DFT results

r2SCAN meta-GGA predicts that tetragonal ClCs2ORb [P4/mbm] has a cell volume (Z = 2) of 351.3 Å³.
r2SCAN+rVV10 gives orthorhombic AsO2 (arsenic dioxide) [Pnma] a cell volume (Z = 8) of 335.3 Å³.
PET-OMat-S (machine-learned potential) predicts that La2Al4Sn3Si [Amm2] (remark: doubtful: it relaxed to a cell whose proportions differ from the given one's by over 8%) has a cell volume of 480.3 Å³, a number of formula units Z of 2 and a volume per atom of 24.02 Å³.
r2SCAN+U predicts that monoclinic Co2As2O7 (cobalt pyroarsenate) [Cm] has a cell volume of 261.4 Å³, a number of formula units Z of 2 and a volume per atom of 11.88 Å³.
r2SCAN meta-GGA gives tetragonal BGaLi2S4 [I-4] a cell volume (16 atoms) of 278.6 Å³ and a volume per atom of 17.41 Å³.
mBEEF gives trigonal MgO6Zn5 [P-3m1] (remark: doubtful: the cell isn't fully relaxed) a cell volume (Z = 1) of 118.1 Å³.
r2SCAN meta-GGA predicts that CeScGe [I4/mmm] has a cell volume (12 atoms) of 301.9 Å³.
r2SCAN+rVV10 predicts that orthorhombic BeHg2Te3 [Imm2] has a cell volume of 359.9 Å³, a number of formula units Z of 2 and a volume per atom of 29.99 Å³.
HSE06 hybrid DFT gives triclinic Ge2SeSn2Te3 [P-1] a cell volume of 225.5 Å³, a number of atoms in the cell of 8 and a volume per atom of 28.19 Å³.
r2SCAN meta-GGA predicts that orthorhombic Bi2Ti2O7 (bismuth pyrotitanate) [Ima2] has a cell volume (Z = 4) of 572.9 Å³.
PBEsol+D3 gives rhombohedral AsHSr [R3m] a cell volume (hexagonal axes) of 188.3 Å³ and a number of atoms in the cell of 9.
DFT (PBEsol) predicts that tetragonal Fe7Pt [I4/mmm] has a cell volume of 189.0 Å³ and a number of formula units Z of 2.
r2SCAN+D3(BJ)-ATM gives tetragonal BaIn2O4 [I41/amd] a cell volume of 447.1 Å³ and a number of formula units Z of 4.
r2SCAN meta-GGA gives monoclinic Mo2Nb6Ta [C2/m] a cell volume of 313.5 Å³, a number of formula units Z of 2 and a volume per atom of 17.42 Å³.
r2SCAN meta-GGA gives orthorhombic AlGaO2 [Imm2] a cell volume (8 atoms) of 104.5 Å³ and a volume per atom of 13.06 Å³.
DFT (PBEsol) predicts that orthorhombic Ge3Si7Sn4 [Imm2] has a cell volume of 680.6 Å³ and a number of atoms in the cell of 28.
r2SCAN+rVV10 predicts that orthorhombic YC (yttrium monocarbide) [Pna21] has a cell volume (Z = 40) of 1379 Å³.
HSE06+D3(BJ) predicts that triclinic AsO (arsenic monoxide) [P-1] has a cell volume (Z = 2) of 60.81 Å³.
r2SCAN meta-GGA gives monoclinic Cu5Ta [C2/m] a cell volume of 151.9 Å³, a number of formula units Z of 2 and a volume per atom of 12.65 Å³.
r2SCAN+rVV10 gives cubic Br12Cs4KMg3 [Im-3m] a cell volume of 1337 Å³ and a number of formula units Z of 2.
GFN1-xTB (tight binding) predicts that Mo3NbS4Se4 [P3m1] has a cell volume (12 atoms) of 218.5 Å³.
r2SCAN meta-GGA predicts that Sc2O2(TeO3) [P21/c] has a cell volume (Z = 4) of 443.5 Å³ and a volume per atom of 13.86 Å³.
PET-OMat-S (machine-learned potential) predicts that orthorhombic GaNVZr2 [Cmc21] has a cell volume of 308.8 Å³ and a number of atoms in the cell of 20.
DFT (PBE) gives WSbBi [Pmn21] a cell volume (Z = 2) of 153.6 Å³ and a volume per atom of 25.60 Å³.
DFT (PBE) predicts that GaVC2 [P3m1] has a cell volume (Z = 3) of 146.7 Å³.
r2SCAN+rVV10 gives MnPS3 [C2/m] (remark: not the ground state) a cell volume of 409.9 Å³ and a number of formula units Z of 4.
rev-vdW-DF2 gives ZrTaNbReS8 [Cm] a cell volume (Z = 2) of 465.3 Å³.
r2SCAN meta-GGA gives Na3W4O13 [I4/mmm] a cell volume of 485.2 Å³, a number of formula units Z of 2 and a volume per atom of 12.13 Å³.
mBEEF predicts that rhombohedral Bi2GeSe2Te2 [R-3m] has a cell volume (hexagonal axes) of 578.4 Å³ and a number of atoms in the cell of 21.
r2SCAN meta-GGA predicts that CaPm31N31S [P-1] has a cell volume (64 atoms) of 1072 Å³.
MACE-MPA-0 (machine-learned potential) predicts that La2Cu2O5 [C2/m] has a cell volume of 258.0 Å³ and a number of atoms in the cell of 18.
r2SCAN+rVV10 gives tetragonal Bi8Pd3Sr4 [P-4m2] a cell volume (Z = 1) of 448.2 Å³ and a volume per atom of 29.88 Å³.